Calculated properties

r²SCAN with HSE06 band edges predicts that interstitial Te in MgTe2O5 (Pbcn) (in the growth that favours it most) (remark: further charges may be stable) has an E_f(q = +2, EF = E_VBM) of 1.68 eV, an E_f(q = +1, EF = E_VBM) of 3.43 eV, an E_f(q = 0, EF = E_VBM) of 4.04 eV and an E_f(q = -1, EF = E_VBM) of 6.13 eV.
GW (G0W0 from r²SCAN) gives TaCoSr2O6 (Fm-3m) a renormalisation factor Z at the valence-band maximum of 0.70 and a quasiparticle weight at the conduction band minimum of 0.71.
DFT (LDA) predicts that Al8P7As (R3m) has an orientationally averaged effective hole mass (harmonic average) of 0.406 m_e.
PBEsol+U predicts that AgBiFe2O8 (P1) has an optical dielectric constant of 21.6, an ionic dielectric constant ε_ion of 16.0, an optical index n of 4.65, a n_max − n_min of 2.027, a reflectance in the transparent region below the gap of 0.418 and an electronic dipole polarizability of 31.1 Å³ per formula unit.
DFT (r2SCAN) gives rhombohedral GaLaO3 a maximum polar-mode LO frequency ωLO of 661 cm⁻¹.
DFT (r2SCAN) gives the (11-20) surface of TiNb2Ru3 (P-3m1) (6.6 Å film) an electronic density of states near the Fermi level (within about 0.2 eV) of 0.692 states/eV per atom.
hybrid DFT (HSE06) gives Y3GeTe2 (C2/c) a theoretical band-gap energy of 0.00 eV.
DFT (r2SCAN) predicts that GaMn2TiC2 (P6_3/mmc) has an ε2 at 0.5 eV excluding the intraband (Drude) term of 28, an ε2 at 0.75 eV excluding the intraband (Drude) term of 23, an ε2 at 1 eV excluding the intraband (Drude) term of 30, an ε2 at 1.25 eV excluding the intraband (Drude) term of 24, an ε2 at 1.5 eV excluding the intraband (Drude) term of 28 and an ε2 at 2 eV excluding the intraband (Drude) term of 25.
DFT (r2SCAN) predicts that Ga3Au4Zr2 (C2/m) has a ΔEf of -0.44 eV per atom.
DFT (r2SCAN) predicts that RhCrV2 (P4/mmm) has a mean Bader charge on vanadium atoms of 0.77 e, a mean Bader charge on chromium atoms of -0.32 e and a mean Bader charge on rhodium atoms of -1.22 e.
hybrid DFT (HSE06) gives BaCu2O2 (I41/amd) an optical dielectric constant of 4.73, an optical index n of 2.18, a n_max − n_min of 0.019, a reflectance in the transparent region below the gap of 0.137 and an electronic dipole polarizability of 10.9 Å³ per formula unit.
r²SCAN+U gives MoFe2Sr3O9 (P-3c1) (temperature: 300) a 4-phonon to total scattering rate ratio τ_4ph⁻¹/τ_tot⁻¹ for heat-carrying modes (phonon BTE, r2SCAN+U, 300 K) of 19.7 % and a phonon mean free path at 50% cumulative lattice thermal conductivity at 300 K (BTE, r2SCAN+U) of 1.6 nm.
hybrid DFT (HSE06) gives SrCaAs2 (P-62m) a theoretical band-gap energy of 0.35 eV.
DFT (PBEsol) predicts that ZnPbSe2 (Pmc2_1) has a V/N of 29.0 Å^3/atom.
hybrid DFT (HSE06) predicts that Sb2TeS2 (Pnma) has a theoretical band-gap energy of 1.77 eV.
r²SCAN+rVV10 predicts that C24H12Cl4O8S8 (C2/m) has a V/N of 12.6 Å^3/atom.